Compound & Symmetry & System & expt. & Functional & Result \\
\hline
copper(II) phosphate & R3, no. 146 & - & Cu3(PO4)2 (P-1): formation enthalpy = -2231.4 kJ/mol, or -1.779 eV/atom (298 K) & r²SCAN+U & energy of formation -1.7 eV/atom \\
Ga$_{2}$ZnIr$_{2}$NiHf$_{3}$ & Amm2, no. 38 & - & - & DFT (r2SCAN) & energy of formation -0.8 eV/atom \\
Ca3Cu2Mn2As4 & P-3m1 & Ge substituting for As (3-fold site), 1 in 12 & - & DFT (r2SCAN) & lattice constant a 4.170 Å; lattice constant c 15.07 Å; mean distance from the doped site to its 3 nearest neighbours 2.394 Å; change in volume per atom 0.347 % \\
PmB$_{3}$H$_{12}$ & Fm$\bar{3}$c, no. 226 & - & - & r²SCAN shifted to the HSE06 gap & onset of direct absorption at 10 per μm 5.95 eV; direct absorption at 589 nm 0.00 per μm; efficiency of an ideal solar cell 0.5 μm thick by direct absorption 0.0 % \\
CoPtZrSi2 & #22 & - & - & DFT (r2SCAN) & density 9.156 g/cm³; mean distance to the nearest neighbour 2.400 Å; lattice constant a 5.387 Å; lattice constant b 10.01 Å; lattice constant c 16.20 Å; mean distance from the Pt site to its 8 nearest neighbours 2.546 Å \\
Im$\bar{3}$m Li(111) on a P6$_{3}$/mmc CuS(0001) substrate & - & - & - & r²SCAN+rVV10 & shortest distance across 2.25 Å \\
TaO$_{5}$As & Pnma, no. 62 & - & - & DFT (r2SCAN) & electron mass (along b) 0.33 m_e; electron mass (along c) 6.7 m_e; electron mass (along a) 45 m_e \\
Al$_{2}$Ni & I4/mcm, no. 140 & - & - & DFT (r2SCAN) & plasma frequency 6.73 eV; rms Fermi velocity 8.22 ×10⁵ m/s; resistivity times mean free path 9.69 ×10⁻¹⁶ Ω m²; lowest plasma frequency 5.19 eV; highest plasma frequency 7.37 eV; resistivity times mean free path along best axis 8.17 ×10⁻¹⁶ Ω m² \\